Q: What does r2SCAN with HSE06 band edges give for a N atom occupying an O lattice site in Ba₃CdTa₂O₉ (P-3m1) (crystallographic site 3e, x/a = 0.5, y/b = 0, z/c = 0) (remark: further charges may be stable)?
A: The transition level below conduction band (+3/+2) is 4.15 eV, the transition level above valence band (+2/0) is 1.76 eV, the transition level below conduction band (+2/0) is 3.33 eV, the transition level above valence band (0/-1) is 1.93 eV and the transition level below conduction band (0/-1) is 3.16 eV.

Q: What does r2SCAN with HSE06 band edges give for F on O's site in MgZnO2 (R-3m)?
A: The transition level below conduction band (+1/0) is 0.02 eV.

Task: estimate the r2SCAN+rVV10 with HSE06 band edges result for S vacancy in β-SnS (Cmcm) (remark: further charges may be stable; By its imaginary polar vibration the perfect crystal would distort at 0 K, and these numbers are for the undistorted form).
Answer: transition level below conduction band (+2/0) 0.40 eV

Task: estimate the r2SCAN with HSE06 band edges result for a Mg atom occupying a Cu lattice site in CuAuGa₂O₄ (P-6m2) (remark: further charges may be stable).
Answer: transition level below conduction band (+1/0) 0.05 eV

Q: What does r2SCAN with HSE06 band edges give for a B atom occupying a Zn lattice site in ZnInGaO₄ (R3m) (remark: further charges may be stable)?
A: The transition level below conduction band (+1/0) is 0.03 eV.

Q: What does r2SCAN with HSE06 band edges give for Mn on Pb's site in Na4PbO4 (P-1) (remark: further charges may be stable)?
A: The transition level below conduction band (+2/+1) is 2.51 eV.